First-principles data

CdSr2P2 [Cmc21]
functional: DFT (PBEsol)
minimum optical phonon frequency ω_min at the Γ point (imaginary modes negative): 74.96 cm^-1

L10 PtCo, ε_[110] = +2.4%, uniaxial
functional: BEEF-vdW
minimum optical phonon frequency ω_min at the Γ point (imaginary modes negative): 136.9 cm^-1

TiZrHfS6 [Cm], ε_[010] = -2.4%, uniaxial
functional: rVV10
minimum optical phonon frequency ω_min at the Γ point (imaginary modes negative): -93.21 cm^-1

Rh4NbSc [F-43m]
functional: DFT (r2SCAN)
minimum optical phonon frequency ω_min at the Γ point (imaginary modes negative): -111.2 cm^-1

Zn10PdCo [C2/m]
functional: PET-OMat-S (machine-learned potential)
minimum optical phonon frequency ω_min at the Γ point (imaginary modes negative): 75.32 cm^-1

AlInP2 [P-4m2], at 0.5 GPa
functional: GFN1-xTB (tight binding)
minimum optical phonon frequency ω_min at the Γ point (imaginary modes negative): 52.74 cm^-1

K2HSCl [P21/m]
functional: DFT (PBEsol)
minimum optical phonon frequency ω_min at the Γ point (imaginary modes negative): 50.68 cm^-1
direction-averaged optical dielectric constant: 2.643
n_avg (long-wavelength limit, mean over directions): 1.626

IO2F [Cc]
functional: PET-OMat-S+D3(BJ) (machine-learned potential)
minimum optical phonon frequency ω_min at the Γ point (imaginary modes negative): 83.29 cm^-1